Task: estimate the HSE result for K<sub>2</sub>SeBr<sub>2</sub>F<sub>4</sub> (space group I4/mmm).
Answer: calculated bandgap energy 2.6 eV

Q: What does r²SCAN give for ScCo<sub>4</sub>Si<sub>2</sub> (space group P4<sub>2</sub>/mnm)?
A: The Sc 3d contribution to N(E<sub>F</sub>) in states per eV per Sc atom is 0.55, the Co 3d contribution to N(E<sub>F</sub>) in states per eV per Co atom is 0.82 and the Si 3p contribution to N(E<sub>F</sub>) in states per eV per Si atom is 0.26.

Task: estimate the Stillinger-Weber (force field) result for CdZn2SeTe2 (space group P2) (+2.4% uniaxial strain along [010]) (remark: doubtful: it relaxed to a cell whose proportions differ from the given one's by over 8%).
Answer: lowest zone-center optical phonon frequency (negative if imaginary) -27.73 cm-1

Task: estimate the r²SCAN result for Mn<sub>4</sub>Ni<sub>15</sub>Pd (space group P4/mmm).
Answer: ρ 8.87 g/cc, signed distance to the hull of all other phases (positive above) 27 meV per atom, cohesive energy 4.49 eV per atom and D(E<sub>F</sub>) 0.57 per eV per atom

Task: estimate the r²SCAN result for monoclinic Ca2RhHfO6 (space group P21/c).
Answer: rms vibrational amplitude of Ca in the a direction at 298 K 0.083 angstrom, rms vibrational amplitude of Ca in the b direction at 298 K 0.079 angstrom, square root of the c-axis mean-square displacement (MSD) of Ca at 298 K 0.086 angstrom, rms vibrational amplitude of Rh in the a direction at 298 K 0.050 angstrom, rms vibrational amplitude of Rh in the b direction at 298 K 0.049 angstrom and square root of the c-axis mean-square displacement (MSD) of Rh at 298 K 0.049 angstrom

Q: What does HSE06 + spin-orbit coupling give for SnSe3 (space group P21/m)?
A: The undoped Seebeck coefficient along the best-conducting direction at 300 K is -5 μV K⁻¹, the S (undoped, second-best conducting axis, 300 K) is 32 μV K⁻¹, the S (undoped, second-best conducting axis, 600 K) is 57 μV K⁻¹ and the S (undoped, second-best conducting axis, 900 K) is 69 μV K⁻¹.

Task: estimate the r²SCAN result for SrPbGeO<sub>5</sub> (space group C2/c).
Answer: Ge 4p orbital occupancy per atom 1.0, centroid of the occupied Ge 4p PDOS (E<sub>VBM</sub> = 0) -3.28 eV, O 2p orbital occupancy per atom 5.0 and centroid of the occupied O 2p PDOS (E<sub>VBM</sub> = 0) -1.70 eV

Task: estimate the r²SCAN result for Na<sub>4</sub>CrIr<sub>3</sub>S<sub>8</sub> (space group R-3m).
Answer: average volume per atom 18 Å³/atom

Task: estimate the r²SCAN result for Ta4Mo3 (space group I4/mmm).
Answer: a-axis lattice constant 3.226 angstrom and cell parameter along the c axis 22.62 angstrom

Q: What does r2SCAN+U give for TiNb<sub>2</sub>O<sub>4</sub> (space group P-1)?
A: The maximum magnetic moment on an individual atom is 0.56 μB and the magnetization is 0.07 T.

Q: What does r2SCAN with HSE06 band edges give for substitutional Cl on the O site (Cl<sub>O</sub>) in Li<sub>2</sub>Mg<sub>2</sub>(SO<sub>4</sub>)<sub>3</sub> (space group Pbcn) (Wyckoff position 8d at (0.06, 0.45, 0.64))?
A: The no. of unpaired e⁻ (charge +1) is 0.00, the no. of unpaired e⁻ (charge 0) is 1 and the no. of unpaired e⁻ (charge -1) is 0.00.

Q: What does r2SCAN+D3(BJ) give for LiBa<sub>2</sub>AgP<sub>2</sub> (space group P-6m2) (using the LiBa<sub>2</sub>AgAs<sub>2</sub> cell parameters)?
A: The calculated minimum vertical band gap is 0.940 eV.

Q: What does r²SCAN give for CaAgGaAl<sub>2</sub> (space group I4mm)?
A: The average volume per atom is 20 Å³/atom.

Task: estimate the r²SCAN result for Sr<sub>2</sub>NiZn<sub>6</sub>Ga (space group R-3m).
Answer: magnitude of C<sub>Q</sub>(Ni) 0.903 MHz, highest NQR transition frequency for Ni 0.451 MHz, principal EFG component V<sub>zz</sub> at the Zn site -6.25 ×10²¹ V/m², electric field gradient asymmetry η at the zinc nucleus 0.03, magnitude of C<sub>Q</sub>(Zn) 18.4 MHz and highest NQR transition frequency for Zn 5.53 MHz

Task: estimate the r²SCAN result for Ca<sub>4</sub>Ta<sub>2</sub>O<sub>9</sub> (space group P2<sub>1</sub>/c).
Answer: calcium phonon band centre 223 cm-1, tantalum phonon band centre 177 cm-1 and oxygen phonon band centre 421 cm-1

Task: estimate the rMS-RPBEl result for TlCdCrCl<sub>6</sub> (space group P312).
Answer: magnetic moment per atom 0.3 Bohr magnetons per atom

Q: What does r²SCAN give for the Mössbauer signal from 121Sb nuclei in HoCuSb<sub>2</sub> (space group P4/nmm)?
A: The average isomer shift relative to InSb is 0.20 mm/s.

Task: estimate the r2SCAN+rVV10 result for Sb<sub>2</sub>TeSe<sub>2</sub>(0001) surface (space group R-3m).
Answer: surface ionisation energy 5.4 eV

Task: estimate the r2SCAN+rVV10 result for SbSe2 (space group P-3m1).
Answer: principal EFG component V<sub>zz</sub> at the Sb site 2.25 ×10²¹ V/m², electric field gradient asymmetry η at the antimony nucleus 0.00, magnitude of C<sub>Q</sub>(Sb) 29.5 MHz, highest NQR transition frequency for Sb 8.86 MHz, principal EFG component V<sub>zz</sub> at the Se site 0.95 ×10²¹ V/m² and electric field gradient asymmetry η at the selenium nucleus 0.00

Task: estimate the r²SCAN result for Hf<sub>6</sub>TiIn (space group P4/mmm).
Answer: principal EFG component V<sub>zz</sub> at the Ti site -3.34 ×10²¹ V/m², electric field gradient asymmetry η at the titanium nucleus 0.00, magnitude of C<sub>Q</sub>(Ti) 20.0 MHz, highest NQR transition frequency for Ti 4.28 MHz, principal EFG component V<sub>zz</sub> at the In site 4.56 ×10²¹ V/m² and electric field gradient asymmetry η at the indium nucleus 0.00

Task: estimate the r²SCAN result for Pd<sub>12</sub>Au<sub>6</sub>Sn (space group R-3).
Answer: Pd 4d contribution to N(E<sub>F</sub>) in states per eV per Pd atom 0.71, Au 5d contribution to N(E<sub>F</sub>) in states per eV per Au atom 0.13, Sn 5s contribution to N(E<sub>F</sub>) in states per eV per Sn atom 0.067 and Sn 5p contribution to N(E<sub>F</sub>) in states per eV per Sn atom 0.22

Q: What does r2SCAN+rVV10 give for KMgAlIrO<sub>6</sub> (space group P312)?
A: The K<sub>0</sub> is 64 GPa.

Task: estimate the r2SCAN+rVV10 result for I-4 Ni3P(110) on Fm-3m NaBr(100).
Answer: smallest cross-interface atomic separation 2.60 angstrom and interface dipole potential step ΔV 1.13 eV

Q: What does rVV10 give for a neutral Hf vacancy in HfTaSSe3 (space group P3m1) (24-atom cell, from the pure elements)?
A: The ΔE<sub>f</sub> is 5.9 eV.

Q: What does r²SCAN give for La<sub>3</sub>ZnN (space group P4/mmm)?
A: The a-axis lattice constant is 3.846 angstrom, the cell parameter along the c axis is 8.284 angstrom, the ρ is 6.722 g/cc and the mean NN distance is 2.629 angstrom.

Task: estimate the r²SCAN result for CaLa<sub>2</sub>Ag<sub>2</sub>Al<sub>7</sub> (space group R-3m).
Answer: principal EFG component V<sub>zz</sub> at the Ca site 1.21 ×10²¹ V/m², electric field gradient asymmetry η at the calcium nucleus 0.00, magnitude of C<sub>Q</sub>(Ca) 1.19 MHz, highest NQR transition frequency for Ca 0.256 MHz, principal EFG component V<sub>zz</sub> at the La site -1.67 ×10²¹ V/m² and electric field gradient asymmetry η at the lanthanum nucleus 0.00

Q: What does HSE06 + spin-orbit coupling give for laitakarite (Bi4Se3) (space group R-3m)?
A: The S<sub>a</sub> (undoped, 300 K) is -35 μV K⁻¹, the S<sub>a</sub> (undoped, 600 K) is -59 μV K⁻¹, the S<sub>a</sub> (undoped, 900 K) is -61 μV K⁻¹, the undoped c-axis Seebeck coefficient at 300 K is -68 μV K⁻¹, the undoped c-axis Seebeck coefficient at 600 K is -118 μV K⁻¹ and the undoped c-axis Seebeck coefficient at 900 K is -132 μV K⁻¹.

Q: What does r2SCAN+rVV10 give for Ag<sub>2</sub>MgSnTe<sub>4</sub> (space group I-42m) (remark: without LO-TO splitting)?
A: The maximum zone-center phonon frequency (no LO-TO splitting) is 255 cm-1.

Q: What does r²SCAN give for V<sub>6</sub>Ru<sub>5</sub>Rh (space group C2/m)?
A: The ΔH<sub>f</sub> is -0.3 eV per atom.

Q: What does r2SCAN+rVV10 give for MgCdZn<sub>2</sub>Se<sub>4</sub> (space group I-42m)?
A: The shear modulus G is 21 GPa and the tensile modulus is 56 GPa.

Q: What does r2SCAN+rVV10 shifted to the HSE06 gap give for Cs<sub>2</sub>CdPH (space group P2<sub>1</sub>/m)?
A: The calculated E<sub>onset</sub> − E<sub>g</sub> is 0.05 eV, the direct-transition absorption onset at α = 10 × 10⁴ cm⁻¹ is 2.55 eV, the α<sub>dir</sub>(589 nm) is 0.00 per μm and the ideal solar cell efficiency for a 0.5 μm thick absorber with direct absorption only is 14.6 %.

Q: What does r2SCAN+rVV10 give for RbBiHgI<sub>6</sub> (space group P312)?
A: The average atomic basin volume of rubidium from Bader analysis is 30.3 Å³, the average atomic basin volume of bismuth from Bader analysis is 24.7 Å³, the average atomic basin volume of mercury from Bader analysis is 23.1 Å³ and the average atomic basin volume of iodine from Bader analysis is 53.3 Å³.